Simulation summary

Formula & Symmetry & Functional & Remark & Result \\
\hline
BiBa2KO5 & No. 71 & r²SCAN+D4 & - & unit cell volume (18 atoms) 336.3 Å³ \\
LuBiO4 & C2/c & revPBE0+SOC & doubtful & cell volume V (24 atoms) 310.7 Å³; volume per atom 12.94 Å³ \\
Mo2Cr4Ti & No. 166 & DFT (PBEsol) & - & cell volume (hexagonal axes, 21 atoms) 272.1 Å³ \\
TiFe2Si3 & Cmmm & DFT (LDA) & - & cell volume V 160.7 Å³; number of formula units Z 2 \\
germanium diiodide (GeI2) & No. 166 & DFT (LDA) & - & volume of the unit cell (hexagonal axes) 300.3 Å³; number of formula units Z 3 \\
AlSnCo2Ir2Hf2 & No. 115 & PET-OMat-S (machine-learned potential) & - & cell volume 126.4 Å³; number of atoms in the cell 8 \\
SnGe & No. 216 & GFN1-xTB (tight binding) & - & cell volume 226.3 Å³; number of atoms in the cell 8 \\
InAg2Au3 & No. 59 & DFT (r2SCAN) & - & volume of the unit cell (Z = 2) 216.4 Å³ \\
Tm2CaO4 & No. 227 & DFT (PBE) & - & cell volume V (Z = 8) 862.4 Å³ \\
SnFe2Ge & No. 71 & AM05 & - & unit cell volume 105.4 Å³; number of atoms in the cell 8; volume per atom 13.17 Å³ \\
In2Ga2AsSc3N8 & No. 6 & DFT (r2SCAN) & - & cell volume 220.0 Å³; number of atoms in the cell 16 \\
Ta2Pd5Pt5 & C2/m & DFT (r2SCAN) & - & unit cell volume (24 atoms) 367.7 Å³ \\
Sr2Ba2As2O & No. 139 & DFT (r2SCAN) & - & unit cell volume (14 atoms) 415.9 Å³ \\
Co2SiGe2 & No. 164 & DFT (r2SCAN) & - & unit cell volume 64.18 Å³; number of formula units Z 1; volume per atom 12.84 Å³ \\
strontium lanthanum gallate (SrLaGaO4) & No. 107 & MACE-MPA-0 (machine-learned potential) & - & unit-cell volume (Z = 2) 190.7 Å³ \\
InAgCu3 & No. 8 & r²SCAN+D3(BJ)-ATM & - & volume of the unit cell 144.0 Å³; number of formula units Z 2 \\
Pd3Ag5Pt2Nb2 & No. 8 & PET-MAD-S 1.6 (machine-learned potential) & - & cell volume (Z = 2) 392.5 Å³ \\
Cu2Ta4O11 & C2/c & hybrid DFT (HSE06) & - & cell volume V (Z = 4) 833.7 Å³; volume per atom 12.26 Å³ \\
SnGe7C4 & No. 156 & DFT (r2SCAN) & - & volume of the conventional unit cell 191.4 Å³; number of formula units Z 1; volume per atom 15.95 Å³ \\
Nb2TaB6 & No. 166 & hybrid DFT (HSE06) & - & unit cell volume (hexagonal axes, 27 atoms) 245.5 Å³ \\
CoMoTa2 & No. 123 & EAM (force field) & - & volume of the conventional unit cell 62.57 Å³; number of formula units Z 1; volume per atom 15.64 Å³ \\
Mo4W & No. 69 & PET-MAD-S 1.6 (machine-learned potential) & - & volume of the unit cell 317.0 Å³; number of atoms in the cell 20; volume per atom 15.85 Å³ \\
GdSb2O4I & P21/c & DFT (r2SCAN) & - & volume of the conventional unit cell (Z = 4) 610.2 Å³ \\
Mg2ScWS3O3 & P1 & hybrid DFT (HSE06) & - & unit cell volume (10 atoms) 157.4 Å³; volume per atom 15.74 Å³ \\
Sc2YTe & No. 63 & DFT (PBEsol) & - & unit cell volume (16 atoms) 392.8 Å³; volume per atom 24.55 Å³ \\
AgAu4 & No. 2 & PET-OMat-S (machine-learned potential) & - & volume of the conventional unit cell 89.61 Å³; number of formula units Z 1 \\
InScSi2O7 & No. 12 & SevenNet-0 (machine-learned potential) & - & unit-cell volume 534.0 Å³; number of atoms in the cell 44 \\
scandium monoselenide (ScSe) & No. 194 & PET-OMAD-S (machine-learned potential) & - & unit cell volume (4 atoms) 79.65 Å³ \\
VTaO5 & No. 6 & DFT (PBE) & - & unit cell volume (7 atoms) 90.28 Å³ \\
MgSbSe2Br & No. 12 & PET-OMat-S (machine-learned potential) & - & unit cell volume (Z = 4) 548.3 Å³ \\
AgFe2Ti3 & No. 123 & DFT (PBEsol) & - & unit cell volume (6 atoms) 82.88 Å³ \\
CuPb2Cl6 & No. 14 & r²SCAN+U+rVV10 & - & unit cell volume (18 atoms) 440.8 Å³ \\